First-principles data

Tl$_2$AgPSe$_4$ [I$\bar{4}$, no. 82] | r2SCAN+rVV10 | heat of formation: -0.28 eV per atom
ordered In$_{0.25}$Al$_{0.75}$P [P$\bar{4}$3m, no. 215], P-on-Al antisite (PAl) | r2SCAN with HSE06 band edges | number of unpaired electrons per defect of charge +2: 0.00 | number of unpaired electrons per defect of charge +1: 1 | number of unpaired electrons per defect of charge 0: 0.00 | number of unpaired electrons per defect of charge -1: 1